Calculated properties

r2SCAN+rVV10 run on K2SnS2 in P2_1/m finished: unit cell volume (Z = 2) = 345.1 Å³
MACE-MPA-0 (machine-learned potential) run on RbLaO2 in P6_3/mmc finished: volume of the conventional unit cell = 161.4 Å³, number of formula units Z = 2, volume per atom = 20.18 Å³
HSE06+D3(BJ) run on ZrTiSe4 in P2/m finished: conventional cell volume = 132.1 Å³, number of formula units Z = 1
PET-OMAD-S (machine-learned potential) run on LuIn3 in Pm-3m finished: cell volume V (4 atoms) = 92.90 Å³, volume per atom = 23.22 Å³
hybrid DFT (HSE06) run on MnSn2 in I4/mcm finished: conventional cell volume = 267.8 Å³, number of atoms in the cell = 12, volume per atom = 22.32 Å³
rSCAN run on chalcopyrite CuGaS2 finished: unit cell volume = 299.7 Å³, number of atoms in the cell = 16
r2SCAN+U run on Mn4Al5Cr3O16 in P2/m finished: volume of the conventional unit cell (28 atoms) = 285.3 Å³, volume per atom = 10.19 Å³
DFT (PBEsol) run on WFe3 in Cmcm finished: cell volume = 191.2 Å³, number of atoms in the cell = 16
r2SCAN+U run on BeAlVO4 in Cmcm finished: volume of the unit cell = 256.5 Å³, number of atoms in the cell = 28
PET-OMAD-S (machine-learned potential) run on Ga2Al5As5Sb2 in R3m finished: volume of the conventional unit cell (hexagonal axes, Z = 3) = 1025 Å³
r2SCAN+rVV10 run on TiOCl2 in Imm2 finished: volume of the unit cell = 154.4 Å³, number of formula units Z = 2
DFT (PBEsol) run on Ga2TaAsO8 in Cmmm finished: unit cell volume (Z = 2) = 246.0 Å³
PET-OMAD-S (machine-learned potential) run on rocksalt KF finished: unit cell volume = 149.7 Å³, number of atoms in the cell = 8
r2SCAN+SOC run on Ba2IrCu in R3m finished: cell volume V (hexagonal axes) = 424.0 Å³, number of atoms in the cell = 12, volume per atom = 35.33 Å³
DFT (LDA) run on PtS2 in P-3m1 finished: conventional cell volume = 49.44 Å³, number of atoms in the cell = 3, volume per atom = 16.48 Å³
DFT (r2SCAN) run on Ti2RuS4 in C2/m finished: unit cell volume (Z = 2) = 228.1 Å³
rVV10 run on Ge4SeTe3 in Pm finished: conventional cell volume = 227.1 Å³, number of atoms in the cell = 8
DFT (r2SCAN) run on Fe2Ni9Ir in P4/mmm finished: volume of the conventional unit cell = 133.6 Å³, number of atoms in the cell = 12
DFT (r2SCAN) run on Ba2ScNbS6 in R-3m finished: unit cell volume (hexagonal axes, 60 atoms) = 1475 Å³, volume per atom = 24.58 Å³
GFN1-xTB (tight binding) run on zinc-blende BP in F-43m finished: cell volume = 95.74 Å³, number of atoms in the cell = 8
DFT (r2SCAN) run on BaTl2 in P6_3/mmc finished: unit cell volume = 207.7 Å³, number of formula units Z = 2, volume per atom = 34.62 Å³
DFT (r2SCAN) run on MnIrAl in I4/mmm finished: conventional cell volume = 333.4 Å³, number of atoms in the cell = 24, volume per atom = 13.89 Å³
PET-OMAD-S (machine-learned potential) run on Hf3Si3N8 in P-6 finished: conventional cell volume = 187.5 Å³, number of atoms in the cell = 14
PBE+D3(BJ)-ATM run on Cu6Ir3Pt in P-6m2 finished: volume of the conventional unit cell (Z = 1) = 130.6 Å³, volume per atom = 13.06 Å³